We ran r²SCAN+rVV10 on KZnN (P63/mmc) and found that its volume of the conventional unit cell is 96.96 Å³ and its number of formula units Z is 2.

When monoclinic Al<sub>4</sub>NiPt<sub>2</sub> (No. 12) is calculated with PBEsol, the volume of the conventional unit cell is 205.4 Å³ and the number of atoms in the cell is 14.

When tetragonal BaCu<sub>2</sub>Se<sub>2</sub> (No. 139) is calculated with PBE, the volume of the conventional unit cell (10 atoms) is 218.4 Å³ and the volume per atom is 21.84 Å³.

We ran r²SCAN+D3 on tetragonal Br<sub>6</sub>TeTl<sub>2</sub> (No. 128) (remark: D3 may have made this false) and found that its volume of the conventional unit cell is 615.1 Å³ and its number of formula units Z is 2.

When trigonal Al<sub>3</sub>BGa<sub>2</sub>In<sub>3</sub>N<sub>12</sub>Sc<sub>3</sub> (No. 143) is calculated with r2SCAN, the volume of the conventional unit cell is 294.5 Å³ and the number of atoms in the cell is 24.

When Sn2Ge3Se5 (Immm) is calculated with MS-B86bl, the volume of the conventional unit cell is 485.4 Å³ and the number of formula units Z is 2.

We ran WC on K2 Mg1 Si1 Te4 (I-4, tetragonal) and found that its volume of the conventional unit cell (16 atoms) is 565.8 Å³.

We ran r²SCAN+rVV10 on tetragonal Al<sub>2</sub>MgP<sub>4</sub>Si (No. 111) and found that its volume of the conventional unit cell (Z = 1) is 164.5 Å³.

When tetragonal BaN<sub>2</sub>Zr (No. 129) is calculated with HSE06, the volume of the conventional unit cell is 144.7 Å³, the number of atoms in the cell is 8 and the volume per atom is 18.09 Å³.

When orthorhombic GaPd<sub>2</sub>SbTi<sub>2</sub> (No. 25) is calculated with r2SCAN, the volume of the conventional unit cell (Z = 1) is 111.4 Å³.

We ran PBE+U on hexagonal K<sub>6</sub>S<sub>4</sub>Zn (No. 186) and found that its volume of the conventional unit cell (22 atoms) is 647.8 Å³ and its volume per atom is 29.45 Å³.

When GaSeCl (P21/m) is calculated with LDA, the volume of the conventional unit cell (6 atoms) is 145.5 Å³ and the volume per atom is 24.26 Å³.

We ran rMS-RPBEl on orthorhombic AuGa (No. 62) and found that its volume of the conventional unit cell is 140.5 Å³ and its number of atoms in the cell is 8.

We ran SevenNet-0 (machine-learned potential) on Al1 Ga1 In6 N6 P2 (Cm, monoclinic) and found that its volume of the conventional unit cell is 544.1 Å³ and its number of atoms in the cell is 32.

When RbKAuAs (P21/m) is calculated with MACE-MPA-0 (machine-learned potential), the volume of the conventional unit cell is 258.8 Å³ and the number of atoms in the cell is 8.

When LuFeO3 (P63cm) is calculated with r²SCAN+U, the volume of the conventional unit cell is 361.2 Å³ and the number of formula units Z is 6.